Calculated properties

PBE gives the (110) surface of Y3InN (space group Pm-3m) an E_surf of 1.38 J m⁻².
PBE gives BiSeI (010) (space group Pnma) (slab thickness = 4.2 Å) an E_surf of 0.15 J m⁻².
r2SCAN gives MgCdS2 (11-20) (space group P3m1) (slab thickness = 6.1 Å) an E_surf of 0.56 J m⁻².
r2SCAN gives K2Pd3Sb (10-11) (space group R-3m) an E_surf of 0.57 J m⁻².
MACE-MPA-0+D3(BJ) (machine-learned potential) predicts that wurtzite GaP (11-20) (slab thickness = 7.8 Å) has an E_surf of 0.92 J m⁻². When GaP (F-43m) is measured, the surface energy is 2.6 J/m² (single crystal, (100) face, indentation bend fracture).
PBE gives CsCeRh5As2 (001) (space group P4/mmm) an E_surf of 0.23 J m⁻².
PBE gives the (001) surface of IrCoSi2 (space group P21) (4.6 Å film) an E_surf of 1.45 J m⁻².
r²SCAN+D4 gives Ag2HfBr6 (10-11) (space group R-3) an E_surf of 0.17 J m⁻².
PBE gives VW (100) (space group Cmmm) (slab thickness = 7.7 Å) an E_surf of 3.43 J m⁻².
r2SCAN predicts that Mn2(CN2)N (10-14) (space group R-3m) has an E_surf of 0.69 J m⁻².
r2SCAN predicts that NiAs-type BeTe (10-10) (remark: perhaps lowered by a distortion) has an E_surf of 0.12 J m⁻².
PBEsol gives Ta2NbRu3 (110) (space group P4/mmm) (slab thickness = 6.4 Å) an E_surf of 2.58 J m⁻².
PET-OMat-S+D3(BJ) (machine-learned potential) gives FeGa3 (100) (space group P4_2/mnm) (slab thickness = 15.4 Å) an E_surf of 1.96 J m⁻².
PBE gives La2PtIn (110) (space group Fm-3m) an E_surf of 0.38 J m⁻².
PBEsol gives SrSi2 (11-20) (space group P-3m1) (slab thickness = 5.9 Å) an E_surf of 0.78 J m⁻².
r2SCAN predicts that CePt3 (111) (space group Pm-3m) has an E_surf of 1.44 J m⁻².
r2SCAN predicts that ThHfAs (001) (space group I4/mmm) has an E_surf of 1.10 J m⁻².
PBE gives Ba3Pb5 (111) (space group Cmcm) an E_surf of 0.36 J m⁻².
r2SCAN gives DyBi3O6 (14-50) (space group R-3) an E_surf of 0.42 J m⁻².
r2SCAN gives LuCoIr2B2 (001) (space group Cmmm) (without spin polarization) an E_surf of 2.48 J m⁻².
r²SCAN+rVV10 predicts that CsRbBr (0001) (space group P3m1) has an E_surf of 0.17 J m⁻².
PBE predicts that LaRhSi (001) (space group P4/nmm) has an E_surf of 0.41 J m⁻².
PBEsol gives GaN (10-10) (slab thickness = 11.0 Å) an E_surf of 1.78 J m⁻².
PBE gives B19 AuCd (100) (space group Pmma) an E_surf of 0.63 J m⁻².